Calculations on amorphous silicon-nitrogen (51.2 at.% Si and 48.8 at.% N, density 3.1 g/cm³) with r²SCAN+rVV10 (remark: a learned potential made the glass) yield a vibrational entropy at 300 K of 1.34 k_B per atom and a zero-point energy of 104 meV/atom.

With r²SCAN+rVV10, we obtain for amorphous Si–N–O (42 at.% Si, 53 at.% N and 5 at.% O, density 2.909 g/cm³) (remark: a learned potential made the glass) a vibrational entropy at 300 K of 1.23 k_B per atom and a zero-point energy of 108 meV/atom.

Calculations on amorphous Zr90Hf10 oxide with r²SCAN+rVV10 (remark: a learned potential made the glass) yield a vibrational entropy at 300 K of 2.25 k_B per atom and a zero-point energy of 68.3 meV/atom.

With r²SCAN+rVV10, we obtain for amorphous In0.64Zn0.23W0.13Ox (remark: a learned potential made the glass) a vibrational entropy at 300 K of 2.72 k_B per atom and a zero-point energy of 62.1 meV/atom.

Calculations on amorphous Ge–Se–S (8 at.% Ge, 61 at.% Se and 31 at.% S) with r²SCAN+rVV10 (remark: a learned potential made the glass) yield a vibrational entropy at 300 K of 4.79 k_B per atom and a zero-point energy of 31.1 meV/atom.

Calculations on amorphous Si-B-O-N (cation ratio Si:B = 82:18, N/(N+O) = 0.31) with r²SCAN+rVV10 (remark: a learned potential made the glass) yield a vibrational entropy at 300 K of 1.46 k_B per atom and a zero-point energy of 111 meV/atom.

With r²SCAN+rVV10, we obtain for amorphous Hf80Al11Zr9 oxynitride with 19% N (remark: a learned potential made the glass) a vibrational entropy at 300 K of 2.36 k_B per atom and a zero-point energy of 69.9 meV/atom.

Calculations on amorphous Hf0.72W0.28Ox with r²SCAN+rVV10 (remark: a learned potential made the glass) yield a vibrational entropy at 300 K of 2.48 k_B per atom and a zero-point energy of 70.4 meV/atom.

With r²SCAN+rVV10, we obtain for amorphous Si-Zr-B-O-N (cation ratio Si:Zr:B = 67:24:9, N/(N+O) = 0.16) (remark: a learned potential made the glass) a vibrational entropy at 300 K of 1.77 k_B per atom and a zero-point energy of 98.7 meV/atom.

Calculations on amorphous Ga–Te–Se (13 at.% Ga, 69 at.% Te and 18 at.% Se) with r²SCAN+rVV10 (remark: a learned potential made the glass) yield a vibrational entropy at 300 K of 5.75 k_B per atom and a zero-point energy of 19.7 meV/atom.

Calculations on amorphous silicon zirconium oxide (Zr/(Si+Zr) = 0.13) with r²SCAN+rVV10 (remark: a learned potential made the glass; the cells have voids) yield a vibrational entropy at 300 K of 1.82 k_B per atom and a zero-point energy of 99.9 meV/atom.

With r2SCAN, we obtain for amorphous Co–Fe–B (54 at.% Co, 20 at.% Fe and 26 at.% B) (remark: a learned potential made the glass) a vibrational entropy at 300 K of 2.81 k_B per atom and a zero-point energy of 53.1 meV/atom.

With r²SCAN+rVV10, we obtain for amorphous Sn–As–Se (13 at.% Sn, 16 at.% As and 71 at.% Se) (remark: a learned potential made the glass) a vibrational entropy at 300 K of 5.16 k_B per atom and a zero-point energy of 24.9 meV/atom.

Calculations on amorphous silicon-nitrogen (95 at.% Si and 5 at.% N, density 2.297 g/cm³) with r²SCAN+rVV10 (remark: a learned potential made the glass) yield a vibrational entropy at 300 K of 2.41 k_B per atom and a zero-point energy of 61.5 meV/atom.

Calculations on amorphous InMgOx (In:Mg = 85:15) with r²SCAN+rVV10 (remark: a learned potential made the glass) yield a vibrational entropy at 300 K of 2.62 k_B per atom and a zero-point energy of 61.1 meV/atom.

Calculations on amorphous Si0.741C0.123N0.136:H (19 at.% H, density 2.290 g/cm³) with r²SCAN+rVV10 (remark: a learned potential made the glass; the alloy has partly unmixed) yield a vibrational entropy at 300 K of 1.74 k_B per atom and a zero-point energy of 115 meV/atom.